Q: What does HSE06 + spin-orbit coupling give for WAl5 [P6322]?
A: The carrier concentration n = p in the undoped material at 300 K is 2.9e+21 per cm³, the carrier concentration n = p in the undoped material at 600 K is 2.9e+21 per cm³ and the carrier concentration n = p in the undoped material at 900 K is 2.9e+21 per cm³.

Q: What does HSE06 + spin-orbit coupling give for ZrRhP [Pnma]?
A: The carrier concentration n = p in the undoped material at 300 K is 5.2e+19 per cm³, the carrier concentration n = p in the undoped material at 600 K is 1.2e+20 per cm³ and the carrier concentration n = p in the undoped material at 900 K is 2.2e+20 per cm³.

Q: What does HSE06 + spin-orbit coupling give for Sr3As4 [Fdd2]?
A: The carrier concentration n = p in the undoped material at 600 K is 2.2e+15 per cm³ and the carrier concentration n = p in the undoped material at 900 K is 1.9e+17 per cm³.

Q: What does HSE06 + spin-orbit coupling give for MgCd<sub>3</sub>Te<sub>4</sub> [I-42m]?
A: The carrier concentration n = p in the undoped material at 900 K is 4.3e+14 per cm³.